First-principles data

Crystal  Symmetry  Method  Result
Ba4TiP4  P-43n, cubic  r2SCAN+rVV10  average volume of barium atoms by Bader partitioning 29.5 Å³; average volume of titanium atoms by Bader partitioning 10.8 Å³; average volume of phosphorus atoms by Bader partitioning 39.2 Å³
Cs3TeO4Cl  P-43m  r2SCAN+rVV10  average volume of cesium atoms by Bader partitioning 39.0 Å³; average volume of tellurium atoms by Bader partitioning 14.4 Å³; average volume of chlorine atoms by Bader partitioning 31.0 Å³; average volume of oxygen atoms by Bader partitioning 22.5 Å³
YbRh  Pm-3m, cubic  DFT-r2SCAN  average volume of ytterbium atoms by Bader partitioning 14.5 Å³; average volume of rhodium atoms by Bader partitioning 23.4 Å³
Y4NiPd3  Pmm2, orthorhombic  DFT-r2SCAN  average volume of yttrium atoms by Bader partitioning 16.4 Å³; average volume of nickel atoms by Bader partitioning 24.4 Å³; average volume of palladium atoms by Bader partitioning 28.0 Å³
RbAg2F3  Pmmn  DFT-r2SCAN  average volume of rubidium atoms by Bader partitioning 23.1 Å³; average volume of silver atoms by Bader partitioning 19.6 Å³; average volume of fluorine atoms by Bader partitioning 13.7 Å³
BaV8O16  P-1, triclinic  r2SCAN+U  average volume of barium atoms by Bader partitioning 25.1 Å³; average volume of vanadium atoms by Bader partitioning 7.1 Å³; average volume of oxygen atoms by Bader partitioning 12.7 Å³
MnPt4CuGa2  P4/mmm, tetragonal  DFT-r2SCAN  average volume of manganese atoms by Bader partitioning 9.6 Å³; average volume of platinum atoms by Bader partitioning 18.4 Å³; average volume of copper atoms by Bader partitioning 10.3 Å³; average volume of gallium atoms by Bader partitioning 10.6 Å³
Mg(ClO4)2  P21/c  DFT-r2SCAN  average volume of magnesium atoms by Bader partitioning 4.8 Å³; average volume of chlorine atoms by Bader partitioning 5.2 Å³; average volume of oxygen atoms by Bader partitioning 15.5 Å³
PdRhO4  Fdd2, orthorhombic  DFT-r2SCAN  average volume of palladium atoms by Bader partitioning 10.9 Å³; average volume of rhodium atoms by Bader partitioning 10.6 Å³; average volume of oxygen atoms by Bader partitioning 10.2 Å³
Y5PdZn4  P4/mmm, tetragonal  DFT-r2SCAN  average volume of yttrium atoms by Bader partitioning 17.2 Å³; average volume of palladium atoms by Bader partitioning 28.7 Å³; average volume of zinc atoms by Bader partitioning 27.3 Å³
BaY2TiN4  Cmcm, orthorhombic  DFT-r2SCAN  average volume of barium atoms by Bader partitioning 23.9 Å³; average volume of yttrium atoms by Bader partitioning 13.5 Å³; average volume of titanium atoms by Bader partitioning 8.4 Å³; average volume of nitrogen atoms by Bader partitioning 17.1 Å³
Ti3NbSn2  Cmmm, orthorhombic  DFT-r2SCAN  average volume of titanium atoms by Bader partitioning 12.7 Å³; average volume of niobium atoms by Bader partitioning 20.7 Å³; average volume of tin atoms by Bader partitioning 25.8 Å³